compound	symmetry	method	result	lab value
tetragonal Ag$_{2}$ZnSnS$_{4}$ (silver zinc tin sulfide)	I$\bar{4}$2m	r2SCAN	shear modulus 18 GPa; Young's modulus 49 GPa	-
hexagonal Rh$_{2}$SnAs	P$\bar{6}$m2	r2SCAN	shear modulus 51 GPa; Young's modulus 139 GPa	-
orthorhombic KTaWO$_{6}$	Ima2	r2SCAN	shear modulus 54 GPa; Young's modulus 135 GPa	-
tetragonal Nb$_{2}$Cu	P4/nmm	r2SCAN	shear modulus 39.4 GPa; Young's modulus 110 GPa; Poisson ratio 0.40; density 8.58 g/cm³; hydrostatic bulk modulus 175 GPa; universal anisotropy index 0.87	-
cubic ErOs	Pm$\bar{3}$m	PBEsol	shear modulus 58 GPa; Young's modulus 155 GPa	-
orthorhombic Sr$_{3}$La$_{3}$Sn$_{4}$	Amm2	r2SCAN	shear modulus 29.1 GPa; Young's modulus 71.1 GPa; Poisson ratio 0.22; density 5.46 g/cm³; hydrostatic bulk modulus 42.1 GPa; universal anisotropy index 0.11	-
monoclinic C$_{3}$H$_{8}$NaO$_{6}$P	P2$_{1}$/c	r2SCAN+rVV10	shear modulus 12.7 GPa; Young's modulus 32.2 GPa; Poisson ratio 0.27; density 1.86 g/cm³; hydrostatic bulk modulus 22.2 GPa; universal anisotropy index 1.9	-
Ti8C4Bi	C2/m	r2SCAN	shear modulus 78.2 GPa; Young's modulus 200 GPa; Poisson ratio 0.28; density 5.89 g/cm³; hydrostatic bulk modulus 151 GPa; universal anisotropy index 0.88	-
monoclinic Y$_{2}$ZnGa$_{2}$	C2/m	r2SCAN	shear modulus 56.0 GPa; Young's modulus 135 GPa; Poisson ratio 0.21; density 5.95 g/cm³; hydrostatic bulk modulus 77.2 GPa; universal anisotropy index 0.13	-
monoclinic AgGa$_{5}$Al$_{6}$	C2/m	r2SCAN	shear modulus 16.4 GPa; Young's modulus 46.0 GPa; Poisson ratio 0.40; density 5.17 g/cm³; hydrostatic bulk modulus 77.2 GPa; universal anisotropy index 0.75	-
monoclinic YMg$_{5}$Ag$_{6}$	P2/m	r2SCAN	shear modulus 25.8 GPa; Young's modulus 69.0 GPa; Poisson ratio 0.33; density 6.18 g/cm³; hydrostatic bulk modulus 69.2 GPa; universal anisotropy index 1.6	-
orthorhombic CaAg$_{2}$SnSe$_{4}$	I222	r2SCAN+rVV10	shear modulus 8.0 GPa; Young's modulus 22.2 GPa; Poisson ratio 0.39; density 5.52 g/cm³; hydrostatic bulk modulus 30.4 GPa; universal anisotropy index 3.9	-
Cs2Ge2S5	C2/c	r2SCAN+rVV10	shear modulus 6.7 GPa; Young's modulus 17.5 GPa; Poisson ratio 0.31; density 3.39 g/cm³; hydrostatic bulk modulus 14.8 GPa; universal anisotropy index 0.59	-
monoclinic Hf$_{2}$TeS$_{6}$	C2/m	r2SCAN+rVV10	shear modulus 20.6 GPa; Young's modulus 51.8 GPa; Poisson ratio 0.26; density 5.28 g/cm³; hydrostatic bulk modulus 26.3 GPa; universal anisotropy index 8.9	-
tetragonal SrMoO$_{2}$N	P4/mmm	r2SCAN	shear modulus 121 GPa; Young's modulus 305 GPa; Poisson ratio 0.26; density 6.12 g/cm³; hydrostatic bulk modulus 211 GPa; universal anisotropy index 0.19	-
Y3Si2As	Pmmn	r2SCAN	shear modulus 60 GPa; Young's modulus 145 GPa	-
monoclinic Ba$_{6}$YCu$_{3}$O$_{11}$	Cm	r2SCAN	shear modulus 36.0 GPa; Young's modulus 94.4 GPa; Poisson ratio 0.31; density 5.99 g/cm³; hydrostatic bulk modulus 79.7 GPa; universal anisotropy index 0.80	-
CaCu2Al5	Immm	r2SCAN	shear modulus 60.9 GPa; Young's modulus 148 GPa; Poisson ratio 0.22; density 3.66 g/cm³; hydrostatic bulk modulus 86.2 GPa; universal anisotropy index 0.06	-
monoclinic CaCuAs$_{2}$O$_{7}$	P2$_{1}$/c	r2SCAN	shear modulus 40.4 GPa; Young's modulus 104 GPa; Poisson ratio 0.29; density 4.30 g/cm³; hydrostatic bulk modulus 80.5 GPa; universal anisotropy index 0.75	-
rhombohedral YI$_{3}$ (yttrium iodide)	R$\bar{3}$c	r2SCAN	shear modulus 12 GPa; Young's modulus 29 GPa	-
hexagonal AlTi$_{3}$N$_{2}$	P6$_{3}$/mmc	r2SCAN	shear modulus 137 GPa; Young's modulus 332 GPa; Poisson ratio 0.21; density 4.64 g/cm³; hydrostatic bulk modulus 194 GPa; universal anisotropy index 0.02	-
MgTiSn(PO4)3	R3c	r2SCAN+U	shear modulus 55.5 GPa; Young's modulus 146 GPa; Poisson ratio 0.31; density 3.50 g/cm³; hydrostatic bulk modulus 128 GPa; universal anisotropy index 0.12	-
monoclinic SrYScTe$_{4}$	P2/m	r2SCAN	shear modulus 22 GPa; Young's modulus 55 GPa	-
cubic NiAlGe	F$\bar{4}$3m	r2SCAN	shear modulus 57 GPa; Young's modulus 151 GPa	-
MoMnIr2	P4/mmm	r2SCAN	shear modulus 164 GPa; Young's modulus 406 GPa; Poisson ratio 0.24; density 15.8 g/cm³; hydrostatic bulk modulus 259 GPa; universal anisotropy index 0.46	-
monoclinic La$_{6}$Sb$_{3}$Se$_{2}$S	C2/m	r2SCAN+rVV10	shear modulus 36.9 GPa; Young's modulus 93.5 GPa; Poisson ratio 0.27; density 6.22 g/cm³; hydrostatic bulk modulus 66.6 GPa; universal anisotropy index 1.8	-
orthorhombic ZrCo$_{5}$B$_{2}$	Immm	r2SCAN	shear modulus 98.0 GPa; Young's modulus 255 GPa; Poisson ratio 0.30; density 7.98 g/cm³; hydrostatic bulk modulus 210 GPa; universal anisotropy index 2.1	-
orthorhombic Ti$_{3}$SnO$_{8}$	Pmma	r2SCAN+U	shear modulus 55 GPa; Young's modulus 149 GPa	-
aluminogermanate sodalite Na$_{4}$Al$_{3}$Ge$_{3}$O$_{12}$Cl	-	r2SCAN	shear modulus 25.2 GPa; Young's modulus 65.7 GPa; Poisson ratio 0.31; density 2.79 g/cm³; hydrostatic bulk modulus 56.3 GPa; universal anisotropy index 0.36	-
tetragonal La$_{2}$ScPt$_{7}$P$_{3}$	I$\bar{4}$m2	r2SCAN	shear modulus 60.0 GPa; Young's modulus 161 GPa; Poisson ratio 0.34; density 12.7 g/cm³; hydrostatic bulk modulus 167 GPa; universal anisotropy index 0.35	-
ilmenite-type magnesium metasilicate	-	r2SCAN	shear modulus 134 GPa; Young's modulus 332 GPa	shear modulus 132 GPa (ilmenite, 298 K, Voigt-Reuss-Hill average); MgSiO3 (phase not stated): Young's modulus 90 GPa (ceramic)
monoclinic MgRuGa$_{2}$	P2$_{1}$/c	r2SCAN	shear modulus 47 GPa; Young's modulus 124 GPa	-